{"compound": "Ca2GaSbSe5", "space_group": "Cmc2_1", "method": "r2SCAN+rVV10", "bulk/shear modulus ratio": 1.99, "longitudinal wave velocity [km s⁻¹]": 4.08, "shear wave velocity [km s⁻¹]": 2.24, "mean sound speed [km s⁻¹]": 2.50, "Θ_D [K]": 255, "minimum lattice thermal conductivity κ_min [W/mK]": 0.56}
{"compound": "A15 Mo3Sn", "space_group": "Pm-3n", "method": "DFT-r2SCAN", "V_zz at the Mo nucleus [×10²¹ V/m²]": 1.22, "Mo quadrupolar asymmetry parameter η_Q": 0.00, "magnitude of the Mo quadrupole coupling constant [MHz]": 0.650, "highest Mo NQR frequency [MHz]": 0.195, "V_zz at the Sn nucleus [×10²¹ V/m²]": 0.00}
{"compound": "cesium europium vanadium sulfide CsEuVS4", "space_group": "P2_1/m", "method": "r2SCAN+rVV10 shifted to the HSE06 gap", "n_∞": 2.52, "high-frequency relative permittivity": 6.37, "589 nm refractive index": 2.21, "birefringence Δn at long wavelengths": 0.354, "optical anisotropy Δn (589 nm)": 0.337, "threshold energy for direct absorption of 1 per micrometer [eV]": 1.31}
{"compound": "amorphous Hf83Ta12Si5 oxide", "method": "r2SCAN+rVV10", "remark": "a learned potential made the glass", "mass per unit volume [g/cm3]": 8.947, "E [GPa]": 142.765, "average cation coordination": 6.264, "average bond length [Å]": 2.081, "ΔE_f [eV/atom]": -3.599}
{"compound": "actinium zinc manganese oxide Ac3Zn2MnO9", "space_group": "P-3m1", "method": "DFT-HSE06", "max abs(m) in Mn atomic spheres [μB]": 2.61, "max abs(m) in O atomic spheres [μB]": 0.25}
{"compound": "Rb3CmAt6", "space_group": "C2", "method": "r2SCAN+rVV10", "d_NN(Cm–At) [Å]": 3.19, "Rb–At nearest-neighbor distance [Å]": 3.65}
{"compound": "(010) Cd2Mg2S3Se surface", "space_group": "Cm", "system": "4.1 Å film", "method": "TASK", "VBM depth below vacuum [eV]": 6.57}
{"compound": "IrAl3", "space_group": "P63/mmc", "system": "gap: HSE06", "method": "Meep, on r2SCAN", "mask ΔBF between two pitches [nm]": 5.3, "dense L/S contrast of the mask [%]": 94.0}
{"compound": "intermetallic Sc2RhPdAl4", "space_group": "Amm2", "method": "DFT-r2SCAN", "bare Drude plasma energy [eV]": 4.17, "unscreened plasma energy (minimum over polarisation directions) [eV]": 3.67, "energy of the lowest plasmon mode [eV]": 15.56, "Q_LSP (−ε′/ε″) at 633 nm": 0.19, "fraction of incident sunlight absorbed by an opaque specimen [%]": 42, "visible light transmittance of a 10 nm film [%]": 30}
{"compound": "GaP1−xNx (x = 0.067)", "space_group": "P6_3mc", "system": "random-alloy phase", "method": "DFT-r2SCAN", "enthalpy of mixing [meV/atom]": 42.8, "enthalpic interaction parameter [eV per shared site]": 1.377, "crystal density [g/cm3]": 4.23, "excess volume relative to Vegard's law [%]": -0.1}
{"compound": "ClSTm", "space_group": "Pmmn", "method": "r2SCAN+rVV10", "mean Tm Bader volume [Å^3]": 14.2, "mean S Bader volume [Å^3]": 29.8, "mean Cl Bader volume [Å^3]": 32.0}
{"compound": "SrY2S3", "space_group": "P-3m1", "method": "DFT-r2SCAN", "elastic shear modulus [GPa]": 45.5, "E [GPa]": 115, "Poisson's ratio (μ)": 0.26, "crystal density [g/cm3]": 4.37, "K [GPa]": 79.9, "A_U": 1.5}
{"compound": "tetragonal tin(II) oxide", "system": "K substituting for Sn complexed with a vacant Sn site", "method": "DFT-r2SCAN", "lowest calculated energy vs. the NN pair (charge -3, separation 4.94 Å) [eV]": 0.14}
{"compound": "As2AuF12", "space_group": "P-1", "method": "r2SCAN+rVV10", "F 2p electron count per atom (filled states)": 5.5, "centre of gravity of the occupied F 2p states with respect to the top of the valence band [eV]": -3.41}
{"compound": "NdTe2Se", "space_group": "Cmcm", "method": "r2SCAN+rVV10", "elastic constant C44 [GPa]": 15.4, "elastic constant C55 [GPa]": 58.7, "elastic constant C66 [GPa]": 16.0}
{"compound": "NiCu", "space_group": "Pm-3m", "method": "r2SCAN+rVV10", "calculated band gap [eV]": 0.00}
{"compound": "GeNbVTe4", "space_group": "P21", "system": "(100) surface", "method": "r2SCAN+rVV10", "VBM depth below vacuum [eV]": 4.63}
{"compound": "CdNa2STe", "space_group": "P3m1", "method": "PET-OMat-S (machine-learned potential)", "lowest zone-center optical phonon frequency (negative if imaginary) [cm-1]": 70.57}
{"compound": "Sc3Co6P5", "space_group": "Pmmn", "method": "DFT-r2SCAN", "density of states at the Fermi energy [per eV per atom]": 0.51}
{"compound": "intermetallic BaCaIrGa", "space_group": "R3m", "method": "r2SCAN+rVV10", "density of states at the Fermi energy [per eV per atom]": 0.60}
{"compound": "beryllium mercury magnesium telluride BeHgMgTe3", "space_group": "Imm2", "method": "DFT-HSE06", "mean atomic volume [A^3/atom]": 30.1}
{"compound": "film of cubic LiZn(111) on rhombohedral Ge4As2Te7(0001)", "method": "r2SCAN+rVV10", "minimum atom–atom distance between film and substrate [Å]": 2.77, "interface dipole barrier [eV]": -1.35}
{"compound": "CaGd2O4", "space_group": "Fd-3m", "method": "DFT-r2SCAN", "energy above the ground-state hull [meV/atom]": 78, "cohesive energy of the solid [eV/atom]": 6.57, "crystal density [g/cm3]": 6.03}
{"compound": "tantalum hafnium molybdenum phosphide Ta2HfMoP4", "space_group": "P3m1", "method": "DFT-PBEsol", "DOS within ~0.2 eV of E_F [states/eV per atom]": 0.268, "Hill-averaged shear modulus G_H [GPa]": 126.4, "VRH Young's modulus [GPa]": 313.1, "second-order elastic constant C11 [GPa]": 295.4, "second-order elastic constant C12 [GPa]": 108.8, "second-order elastic constant C13 [GPa]": 154.5}
{"compound": "silver copper manganese chloride Ag2CuMnCl6", "space_group": "R3", "method": "r2SCAN+U+rVV10", "Cu magnetic moment [μB]": -0.29, "Mn magnetic moment [μB]": 4.38}
{"compound": "intermetallic HfNbRu2", "space_group": "P4/mmm", "method": "DFT-r2SCAN", "density of states at the Fermi energy [per eV per atom]": 0.78}
{"compound": "barium strontium sulfide BaSr2S3", "space_group": "P-3m1", "system": "at 600 K", "method": "r2SCAN+rVV10", "phonon frequency below which 50% of the heat is carried for a grain size of 100 nm [cm-1]": 67, "phonon frequency below which 90% of the heat is carried for a grain size of 100 nm [cm-1]": 139}
{"compound": "perovskite EuH3Li", "method": "DFT-r2SCAN", "λ at the reflectance dip [nm]": 470, "minimum reflectance of the dip [%]": 13}
{"compound": "intermetallic NiCo4Pd", "space_group": "P3m1", "method": "MACE-MPA-0 (machine-learned potential)", "mean atomic volume [A^3/atom]": 11.8}
{"compound": "GaSc3SeTe5", "space_group": "Pm", "method": "DFT-HSE06", "remark": "doubtful", "calculated E_g^dir [eV]": 0.803}
{"compound": "intermetallic Ca4Ni", "space_group": "Ibam", "method": "DFT-r2SCAN", "J_s [T]": 0.004, "degree of spin polarisation at the Fermi energy [%]": 12}
{"compound": "4H-SiC", "space_group": "P63mc", "system": "P on C's site next to Si on C's site", "method": "DFT-HSE06", "remark": "shallow levels aren't counted", "highest charge state in which the defect is stable [e]": 2, "lower limit of the stable charge-state range [e]": 1}